According to BLYP, MgO (space group P42/mnm) has a unit-cell volume of 106.4 Å³ and a number of formula units Z of 4. According to r2SCAN, HfFeAl (space group Cmcm) has a unit-cell volume of 377.0 Å³ and a number of atoms in the cell of 24. At the PBEsol level, CdPt (space group P4/mmm) shows a conventional cell volume (2 atoms) of 33.26 Å³. According to PET-OMAD-S (machine-learned potential), Hf2Pd (space group I4/mmm) has a unit cell volume (6 atoms) of 113.3 Å³. According to PBEsol, ordered Sn0.125Si0.875 (space group R-3m) has a unit-cell volume (hexagonal axes, 48 atoms) of 1025 Å³. At the PBE+U level, NaTlCrO3 (space group Pna21) shows a unit cell volume of 383.3 Å³, a number of formula units Z of 4 and a volume per atom of 15.97 Å³. At the PBEsol level, Fe7Co5Ni2 (space group P2/m) shows a unit cell volume of 153.4 Å³ and a number of formula units Z of 1. According to r2SCAN+SOC, La3Sb2S (space group P-3m1) has a unit cell volume (Z = 1) of 191.2 Å³. At the optB86b-vdW level, InPS4 (space group Cmcm) shows a cell volume V of 566.4 Å³ and a number of formula units Z of 4. At the rev-vdW-DF2 level, ordered PbS0.5Se0.5 (space group P4mm) shows a volume of the unit cell (4 atoms) of 112.0 Å³. According to r2SCAN+D3(BJ), Mo2ReSSe5 (space group Cm) has a conventional cell volume of 357.0 Å³ and a number of atoms in the cell of 18. According to r2SCAN+rVV10, ordered In0.5Al0.5N (space group Pmc21) has a unit cell volume of 101.5 Å³, a number of atoms in the cell of 8 and a volume per atom of 12.69 Å³. At the r2SCAN level, TlTaF8 (space group Amm2) shows a volume of the unit cell (Z = 2) of 268.6 Å³ and a volume per atom of 13.43 Å³. According to r2SCAN, TiTa2CO2 (space group Amm2) has a cell volume V (Z = 2) of 136.8 Å³. At the r2SCAN-L level, Cs2AgRhF6 (space group Fm-3m) shows a unit cell volume of 692.8 Å³ and a number of atoms in the cell of 40. According to r2SCAN+D3(BJ), demicheleite-(Cl) (BiSCl) (space group Pnma) has a unit cell volume of 309.0 Å³ and a number of atoms in the cell of 12. According to r2SCAN, tetragonal SrZrO3 (space group I4/mcm) has a cell volume (Z = 4) of 278.4 Å³ and a volume per atom of 13.92 Å³. According to rev-vdW-DF2, PbS (space group P63/mmc) has a unit-cell volume of 214.0 Å³ and a number of atoms in the cell of 8. At the r2SCAN+rVV10 level, Ta2TeS4 (space group P-3m1) shows a unit-cell volume of 152.8 Å³ and a number of atoms in the cell of 7. According to HSE06, PtSeS (space group F-43m) has a cell volume of 1068 Å³ and a number of formula units Z of 16. At the PBEsol level, MgCu4Sn-type MgGdNi4 shows a volume of the unit cell of 331.3 Å³, a number of atoms in the cell of 24 and a volume per atom of 13.80 Å³. According to PBE0, LaOsSbO6 (space group P312) has a cell volume (Z = 1) of 125.7 Å³. According to r2SCAN+U, BaCdCo2O5 (space group P4mm) has a conventional cell volume of 111.1 Å³, a number of formula units Z of 1 and a volume per atom of 12.34 Å³. According to HSE06, Zr3N4 (space group Pnma) has a volume of the conventional unit cell (Z = 4) of 343.3 Å³. At the r2SCAN level, CaAuPb (space group P-6m2) shows a volume of the conventional unit cell (9 atoms) of 227.8 Å³. At the revTPSS level, WMo6C7 (space group P-6m2) shows a cell volume of 144.5 Å³ and a number of atoms in the cell of 14. According to PBEsol, In6PAs5 (space group C222) has a cell volume V of 665.1 Å³ and a number of formula units Z of 2. According to PBEsol, SrBaTi2O6 (space group Fm-3m) has a conventional cell volume (40 atoms) of 490.2 Å³. At the r2SCAN level, NdTa26C27 (space group Fm-3m) shows a cell volume V (Z = 4) of 2445 Å³. According to r2SCAN, Cu2Sn (space group P-3m1) has a cell volume V (Z = 2) of 93.57 Å³. According to PBEsol, MgZn5S6 (space group P3m1) has a conventional cell volume (12 atoms) of 236.3 Å³. According to r2SCAN, ScTlTe2O8 (space group P-3m1) has a volume of the unit cell (Z = 1) of 217.8 Å³ and a volume per atom of 18.15 Å³.